amorphous SiCaPBO<sub>x</sub> (Si:Ca:P:B = 52:29:11:8) by r2SCAN+rVV10 (remark: a learned potential made the glass) => harmonic heat capacity (100 K) 0.289 J/(g K), harmonic heat capacity (150 K) 0.439 J/(g K), harmonic heat capacity (200 K) 0.559 J/(g K), harmonic heat capacity (250 K) 0.656 J/(g K), harmonic heat capacity (300 K) 0.737 J/(g K), harmonic heat capacity (400 K) 0.858 J/(g K)
amorphous Ge–Sb–Se–S (29 at.% Ge, 12 at.% Sb, 37 at.% Se and 22 at.% S) by r2SCAN+rVV10 (remark: a learned potential made the glass) => harmonic heat capacity (100 K) 0.226 J/(g K), harmonic heat capacity (150 K) 0.275 J/(g K), harmonic heat capacity (200 K) 0.301 J/(g K), harmonic heat capacity (250 K) 0.315 J/(g K), harmonic heat capacity (300 K) 0.324 J/(g K), harmonic heat capacity (400 K) 0.333 J/(g K)
amorphous Ni–Si–N (51 at.% Ni, 21 at.% Si and 28 at.% N) by r²SCAN (remark: a learned potential made the glass; the alloy has partly unmixed) => harmonic heat capacity (100 K) 0.231 J/(g K), harmonic heat capacity (150 K) 0.330 J/(g K), harmonic heat capacity (200 K) 0.399 J/(g K), harmonic heat capacity (250 K) 0.449 J/(g K), harmonic heat capacity (300 K) 0.486 J/(g K), harmonic heat capacity (400 K) 0.534 J/(g K)
amorphous LaAlTaO<sub>x</sub> (La:Al:Ta = 55:40:5) by r2SCAN+rVV10 (remark: a learned potential made the glass) => harmonic heat capacity (100 K) 0.181 J/(g K), harmonic heat capacity (150 K) 0.261 J/(g K), harmonic heat capacity (200 K) 0.322 J/(g K), harmonic heat capacity (250 K) 0.367 J/(g K), harmonic heat capacity (300 K) 0.400 J/(g K), harmonic heat capacity (400 K) 0.443 J/(g K)